LiGd₂SiB₃O₁₀ (Pc) by r2SCAN+U ΔSCF, scaled to measurement → estimated energy of Ce³⁺'s lowest 4f-5d absorption 3.41 eV
AmCu₂ (P6/mmm) by r2SCAN → mean Bader charge (Am) 1.15 e, mean Bader charge (Cu) -0.58 e
CaLa3S4 (Pm-3m) by r2SCAN+rVV10 → unscreened plasma energy of free electrons 5.06 eV, lowest plasmon 2.12 eV, width of clear window above plasmon 0.00 eV, plasmonic quality −ε1/ε2 at 633 nm 0.72, sunlight absorbed by an opaque piece 43 %, daylight through a 10 nm film 80 %
K2PdTl2 (Cmce), (010) surface, slab: large by RPBE (remark: relaxed again to a b axis 7% longer than its try's) → adsorption energy of H by RPBE 0.07 eV, adsorption energy of CO by RPBE -0.69 eV, adsorption energy of H less that of CO by RPBE 0.77 eV
a-Ge₁₈As₅Te₄₀S₃₇ by r2SCAN+rVV10 (remark: a learned potential made the glass; the alloy has partly unmixed; this method failed its lab check; its conductivities tend to be low) → Allen-Feldman thermal conductivity (100 K) 0.119 W/(m K), Allen-Feldman thermal conductivity (150 K) 0.126 W/(m K), Allen-Feldman thermal conductivity (200 K) 0.130 W/(m K), Allen-Feldman thermal conductivity (250 K) 0.132 W/(m K), Allen-Feldman thermal conductivity (400 K) 0.135 W/(m K), Allen-Feldman thermal conductivity (500 K) 0.135 W/(m K)
aluminum fluoride (AlF₃) (Pm3̄m) by r2SCAN → distance to the next valence band 0.00 eV
hexagonal PtSb (101̄0)/L21 Co₂FeAl (110) interface by r2SCAN+rVV10 → work of separation 2.62 J/m², shortest distance across 2.42 Å, contact potential -0.19 eV
NdReGe (P4/nmm) by r2SCAN+SOC → net moment 1.11 μB per atom
Li₃CeSb₂ (P3̄m1) by r2SCAN → vibrational free energy (50 K) 36 meV/atom, vibrational free energy (100 K) 32 meV/atom, vibrational free energy (200 K) 13 meV/atom, vibrational free energy (298 K) -16 meV/atom, vibrational free energy (600 K) -146 meV/atom, vibrational free energy (1000 K) -377 meV/atom
strontium selenate (SrSeO₄) (Cmce) by r2SCAN → elastic constant (C11) 126 GPa, elastic constant (C12) 11.9 GPa, elastic constant (C13) 35.0 GPa, elastic constant (C22) 113 GPa, elastic constant (C23) 30.1 GPa, elastic constant (C33) 147 GPa
Mg₈CrIr₇F₄₈ (R3̄) by HSE06 → energy of formation -2.48 eV per atom
NbTeO5 (P1) by r2SCAN → electron density of states mass 2.0 m_e, effective density of conduction states at 300 K 6.9e+19 per cm³, distance to the next conduction band 0.57 eV, hole mass 2.1 m_e, hole density of states mass 4.4 m_e, effective density of valence states at 300 K 2.3e+20 per cm³
Li₃Mg₂NbO₆ (Fddd) by HSE06 → calculated band gap 5.42 eV
Ba₂CeNpO₆ (Fm3̄m) by r2SCAN+U → sizes of spin moments (with spin-orbit coupling, Np) 2.42 μB, net spin moment (with spin-orbit coupling) 2.86 μB per formula unit
NiPt2O6 (P-31m) by r2SCAN+U → reflectance (450 nm) 27 %, reflectance (550 nm) 22 %, reflectance (633 nm) 19 %, reflectance (650 nm) 21 %
CsGdHgSe₃ (Cmcm), evaluated at temperature T = 300 K by r2SCAN+rVV10 → frequency below which heat is carried in 100 nm grains (50%) 36 cm-1, frequency below which heat is carried in 100 nm grains (90%) 89 cm-1